First-principles data

Q: What does r²SCAN give for Ba2SiTe4 (space group No. 4)?
A: The net magnetic moment is 0.00 μB per formula unit.

Task: estimate the r2SCAN+rVV10 result for Tl3IrF7 (space group No. 8).
Answer: net magnetic moment 0.00 μB per formula unit

Q: What does r²SCAN give for TiNb3O8 (space group No. 115)?
A: The net magnetic moment is 2.6 μB per formula unit.

Task: estimate the r²SCAN result for anhydrous calcium sulfate (CaSO4) (space group No. 64).
Answer: net magnetic moment 0.00 μB per formula unit

Task: estimate the r2SCAN+D4 result for Ga13Sb10H3Te3 (space group Cm).
Answer: net magnetic moment 0.00 μB per formula unit

Task: estimate the revTPSS result for Co2GaGe (space group Fm-3m).
Answer: net magnetic moment 1.30 μB per formula unit

Q: What does r²SCAN give for LuAlF6 (space group No. 148)?
A: The net magnetic moment is 0.00 μB per formula unit.

Task: estimate the r2SCAN+D4 result for Y2HfC2 (space group P-3m1) (remark: the magnetic order is undecided).
Answer: net magnetic moment 0.4 μB per formula unit

Q: What does r²SCAN give for LiB3 (space group No. 166)?
A: The net magnetic moment is 0.00 μB per formula unit.

Q: What does r²SCAN give for BaSrCuO4 (space group No. 107)?
A: The net magnetic moment is 0.00 μB per formula unit.

Task: estimate the r²SCAN result for Ba6ThO8 (space group No. 225).
Answer: net magnetic moment 0.00 μB per formula unit

Task: estimate the r2SCAN+rVV10 result for BiAuO(SO4) (space group No. 2).
Answer: net magnetic moment 0.00 μB per formula unit

Q: What does HSE06+D3 give for zirconium chloride (ZrCl4) (space group No. 13)?
A: The net magnetic moment is 0.00 μB per formula unit.

Q: What does HSE give for CsPdF3 (space group No. 194)?
A: The net magnetic moment is 0.67 μB per formula unit.

Task: estimate the GGA-PBE result for KFe2N2 (space group No. 139).
Answer: net magnetic moment 0.00 μB per formula unit

Task: estimate the r²SCAN result for Mn3RuSi4 (space group R3).
Answer: net magnetic moment 7.06 μB per formula unit

Q: What does MS0 give for Sc3Ti3FeBi2 (space group No. 189) (remark: another spin order may be lower)?
A: The net magnetic moment is 2.97 μB per formula unit.

Q: What does r2SCAN+rVV10 give for KTa4Re2Sb4 (space group No. 123)?
A: The net magnetic moment is 0.00 μB per formula unit.

Q: What does r²SCAN give for NaIrS2 (space group No. 164)?
A: The net magnetic moment is 0.00 μB per formula unit.

Task: estimate the HSE result for BaBeS2 (space group No. 122).
Answer: net magnetic moment 0.00 μB per formula unit

Q: What does r²SCAN give for SrNi2C2 (space group No. 6)?
A: The net magnetic moment is 0.00 μB per formula unit.

Q: What does r²SCAN give for Cd3NiCr8S16 (space group No. 9)?
A: The net magnetic moment is 22.00 μB per formula unit.

Q: What does r²SCAN give for gamma''-NbNi3?
A: The net magnetic moment is 0.00 μB per formula unit.

Q: What does r²SCAN give for TiCo2Al (space group No. 123) (remark: another spin order may be lower)?
A: The net magnetic moment is 1.02 μB per formula unit.